Computed values

Mg3Hg2Se5 (I-4m2, tetragonal), holes by HSE06 + spin-orbit coupling -> peak τ-scaled power factor σS²/τ at 300 K 7.3 ×10¹⁰ W/(m K² s), peak τ-scaled power factor σS²/τ at 600 K 19 ×10¹⁰ W/(m K² s), peak τ-scaled power factor σS²/τ at 900 K 30 ×10¹⁰ W/(m K² s)
Y6WO12 (11-20) [R-3]/Si (110) [Fd-3m] stack by r2SCAN+rVV10 -> interfacial work of separation 1.33 J m⁻², minimum atom–atom distance between film and substrate 1.66 angstrom, interface dipole barrier -2.27 eV
Rb2LiPuBr5 (Cmc2_1, orthorhombic) by r2SCAN+rVV10 -> net spin moment 0.67 Bohr magnetons per atom
C14H14MnN10 (P-1, triclinic) by r2SCAN+rVV10 -> elastic constant C24 -1.7 GPa, elastic constant C25 -0.2 GPa, elastic constant C26 1.3 GPa, elastic constant C34 -2.0 GPa, elastic constant C35 6.0 GPa, elastic constant C36 -2.9 GPa
Mg5AgAu2 (Pbam, orthorhombic) by r2SCAN -> L* 92, redness (a*) 3, CIELAB yellow-blue coordinate b* 2, CIE 1976 a,b chroma 4
CsCl-type VMn, NM calculation by r2SCAN -> bulk modulus B 261 GPa
LaB6 (111) [Pm-3m]/SiO2 (101) [I-42d] stack by r2SCAN+rVV10 -> minimum atom–atom distance between film and substrate 1.50 angstrom, interface dipole barrier -1.61 eV
Nb2CSSe (P3m1, trigonal), free-standing 2D crystal, layer count 1 by r2SCAN+rVV10 -> near-Fermi-level density of states (DOS, window half-width ≈ 0.2 eV) 0.230 states/eV per atom
AuPbBi (F-43m) by r2SCAN -> near-Fermi-level density of states (DOS, window half-width ≈ 0.2 eV) 0.368 states/eV per atom, mean Fermi velocity ⟨vF⟩ 8.089 10⁵ m/s
Cs3PrPm2S6 (C2/m, monoclinic) by r2SCAN+rVV10 -> Pm–S nearest-neighbor distance 2.85 angstrom, Pr–S nearest-neighbor distance 2.88 angstrom, Cs–S nearest-neighbor distance 3.47 angstrom
Os3Be on amorphous Al2O3 by r2SCAN with HSE06 band edges (remark: a learned potential made the glass; doubtful) -> hole injection barrier 4.099 eV
Ge2SeS (R3m, rhombohedral) by r2SCAN+rVV10 (remark: without LO-TO splitting) -> ω_max(Γ) 350 cm^-1